MACE-MPA-0 (machine-learned potential) gives NiZn2Al6 (P-62m) a unit cell volume of 137.4 Å³, a number of formula units Z of 1 and a volume per atom of 15.26 Å³.
GGA-PBE predicts that NbVO4 (I-4m2) has a conventional cell volume of 148.6 Å³, a number of formula units Z of 2 and a volume per atom of 12.38 Å³.
r²SCAN gives LuMgPb (I4/mmm) a conventional cell volume of 302.0 Å³, a number of atoms in the cell of 12 and a volume per atom of 25.17 Å³.
HSE06+D3(BJ) gives Li2TeBr6 (R-3) a volume of the unit cell (hexagonal axes, Z = 3) of 703.2 Å³.
r²SCAN gives ScNiSn (F-43m) a cell volume (Z = 4) of 230.7 Å³.
PBE+D3 predicts that SnSSe (P3m1) has a unit cell volume of 150.6 Å³ and a number of formula units Z of 2.
RPBE gives SrAl2HfO6 (R32) a cell volume V (hexagonal axes) of 322.3 Å³ and a number of atoms in the cell of 30.
PBE+U predicts that Na4InVO6 (Cm) has a unit cell volume of 377.5 Å³ and a number of formula units Z of 2.
optB88-vdW predicts that SrZnGaN (P4/nmm) has a unit cell volume of 150.9 Å³ and a number of atoms in the cell of 8.
DFT-LDA predicts that GeGa2Te4 (R-3m) has a unit cell volume (hexagonal axes) of 543.5 Å³, a number of atoms in the cell of 21 and a volume per atom of 25.88 Å³.
PET-OMAD-S (machine-learned potential) gives Hg2Cu2S3Te (Cm) a unit cell volume of 359.4 Å³ and a number of formula units Z of 2.
r²SCAN predicts that zinc blende gallium phosphide (F-43m) has a unit cell volume (Z = 4) of 162.1 Å³.
r²SCAN gives Y3O4Br (P4/mmm) a volume of the conventional unit cell (Z = 1) of 137.8 Å³ and a volume per atom of 17.22 Å³.
r²SCAN predicts that KAlGeO4 (P21) has a volume of the conventional unit cell of 423.4 Å³ and a number of formula units Z of 4.
DFT-LDA predicts that Pb5S4Se (R-3m) has a volume of the unit cell (hexagonal axes) of 749.6 Å³, a number of formula units Z of 3 and a volume per atom of 24.99 Å³.
GFN1-xTB (tight binding) gives W7Mo (C2/m) a unit cell volume of 275.3 Å³ and a number of formula units Z of 2.